{"formula": "LaPdGaGe2", "sg": "I-4m2", "xc": "r2SCAN", "400–700 nm absorption cross section per volume of a sphere in water in the small-particle limit [μm²/μm³]": 14, "700–1350 nm absorption cross section per volume of a sphere in water in the small-particle limit [μm²/μm³]": 4.8}
{"formula": "La2Pd6AuB", "sg": "C2/m", "xc": "r2SCAN", "400–700 nm absorption cross section per volume of a sphere in water in the small-particle limit [μm²/μm³]": 19, "700–1350 nm absorption cross section per volume of a sphere in water in the small-particle limit [μm²/μm³]": 5.6}
{"formula": "cubic Dy₄Rh₇Ge₆", "sg": "Im3̄m", "xc": "r2SCAN", "400–700 nm absorption cross section per volume of a sphere in water in the small-particle limit [μm²/μm³]": 13, "700–1350 nm absorption cross section per volume of a sphere in water in the small-particle limit [μm²/μm³]": 4.1}
{"formula": "Ti3W3B4", "sg": "Amm2", "xc": "r2SCAN", "400–700 nm absorption cross section per volume of a sphere in water in the small-particle limit [μm²/μm³]": 11, "700–1350 nm absorption cross section per volume of a sphere in water in the small-particle limit [μm²/μm³]": 4.5}
{"formula": "tetragonal Cu₂ZnAsS₄", "sg": "I4̄2m", "xc": "r2SCAN", "400–700 nm absorption cross section per volume of a sphere in water in the small-particle limit [μm²/μm³]": 9.7, "700–1350 nm absorption cross section per volume of a sphere in water in the small-particle limit [μm²/μm³]": 4.6}
{"formula": "hexagonal LaRh₃Zn₂", "sg": "P6/mmm", "xc": "r2SCAN", "400–700 nm absorption cross section per volume of a sphere in water in the small-particle limit [μm²/μm³]": 20, "700–1350 nm absorption cross section per volume of a sphere in water in the small-particle limit [μm²/μm³]": 3.8}
{"formula": "tetragonal Ni₅Pt₂Cu", "sg": "I4/mmm", "xc": "r2SCAN", "400–700 nm absorption cross section per volume of a sphere in water in the small-particle limit [μm²/μm³]": 15, "700–1350 nm absorption cross section per volume of a sphere in water in the small-particle limit [μm²/μm³]": 3.0}
{"formula": "monoclinic IrZn₄Ga", "sg": "C2/c", "xc": "r2SCAN", "400–700 nm absorption cross section per volume of a sphere in water in the small-particle limit [μm²/μm³]": 10, "700–1350 nm absorption cross section per volume of a sphere in water in the small-particle limit [μm²/μm³]": 3.6}